Simulation summary

We ran HSE06 on Ba₃SrRh₄Co₄Sn₈ [I4mm] and found that its volume of the unit cell is 869.2 Å³ and its number of formula units Z is 2.

When SrTiIrGa [F4̄3m] is calculated with HSE06, the unit cell volume is 285.0 Å³ and the number of formula units Z is 4.

When In₅AlGa₂P₃Sb₅ [Pm] is calculated with PBEsol, the cell volume V is 460.2 Å³ and the number of formula units Z is 1.

When vacancy-ordered double perovskite Cs₂SnBr₆ is calculated with LAK, the unit cell volume is 1305 Å³ and the number of formula units Z is 4.